r2SCAN+rVV10 with HSE06 band edges run on Al2BiSe4 in P4/nnc, bromine incorporated on the selenium sublattice finished: unpaired electrons (charge +1) = 0.00, unpaired electrons (charge 0) = 1, unpaired electrons (charge -1) = 0.00
DFT-r2SCAN run on Ni6Ca2P5 in I4/mmm finished: mean Bader basin volume (Ca) = 11.7 Å³, mean Bader basin volume (Ni) = 11.6 Å³, mean Bader basin volume (P) = 16.5 Å³
DFT (LDA) run on Sn2Ta in P3212 finished: density of states within about 0.4 eV of the Fermi level = 0.435 states/eV per atom
r2SCAN+rVV10 run on SnBa2Se3F2 in Pnma finished: rms displacement along one axis at 0 K (Ba) = 0.039 Å, rms displacement along one axis at 0 K (Sn) = 0.039 Å, rms displacement along one axis at 0 K (Se) = 0.046 Å, rms displacement along one axis at 0 K (F) = 0.067 Å
r2SCAN+rVV10 run on C7H5NO5 in P-1 finished: elastic constant (C11) = 24.1 GPa, elastic constant (C12) = 16.8 GPa, elastic constant (C13) = 13.4 GPa, elastic constant (C22) = 37.9 GPa, elastic constant (C23) = 19.0 GPa, elastic constant (C33) = 33.9 GPa
r2SCAN+U run on Co3FeP4O16 in Pm finished: elastic constant (C44) = 57.2 GPa, elastic constant (C55) = 53.3 GPa, elastic constant (C66) = 47.9 GPa, elastic constant (C15) = -1.9 GPa, elastic constant (C25) = -0.7 GPa, elastic constant (C35) = -3.8 GPa
DFT-r2SCAN run on Ca3Mg7Zn4 in C2/m finished: states at the Fermi level per eV per atom of its element (Ca 3d) = 0.81, states at the Fermi level per eV per atom of its element (Zn 3d) = 0.005
DFT-r2SCAN run on Y2BaSi3O10 in P21/m finished: electron Frohlich coupling = 2.65, electron polaron binding = 153 meV, electron polaron mass = 0.81 m_e, mean longitudinal polar phonon = 56 meV
r2SCAN+rVV10 run on RhPt3 in P-6m2 finished: volume = 14.9 Å³ per atom
DFT-r2SCAN run on TiHfSc2P4 in P2/m finished: volume = 17.6 Å³ per atom
DFT-r2SCAN run on BaGeAs2O8 in C2/m finished: rms displacement along one axis at 298 K (Ba) = 0.109 Å, rms displacement along one axis at 298 K (Ge) = 0.071 Å, rms displacement along one axis at 298 K (As) = 0.071 Å, rms displacement along one axis at 298 K (O) = 0.100 Å
r2SCAN+rVV10 run on NbTeI in P31m, (10-10) surface finished: surface energy = 0.51 J/m²
DFT-r2SCAN run on Rh2PdSn4 in C2/m finished: elastic constant (C11) = 232 GPa, elastic constant (C12) = 82.9 GPa, elastic constant (C13) = 72.4 GPa, elastic constant (C22) = 107 GPa, elastic constant (C23) = 81.5 GPa, elastic constant (C33) = 155 GPa
DFT-HSE06 run on Mn2GeS4 in Pnma finished: electronic permittivity = 5.98, refractive index = 2.45, birefringence = 0.158, reflectance below the gap = 0.176, electronic polarisability = 21.1 Å³ per formula unit
OFR2 run on MoSi in P213 finished: density of states within about 0.2 eV of the Fermi level = 0.673 states/eV per atom
DFT-r2SCAN run on CuPdMgSr in R3m finished: elastic constant (C11) = 96.3 GPa, elastic constant (C12) = 41.7 GPa, elastic constant (C13) = 22.0 GPa, elastic constant (C33) = 64.5 GPa, elastic constant (C44) = 17.8 GPa, elastic constant (C14) = -1.1 GPa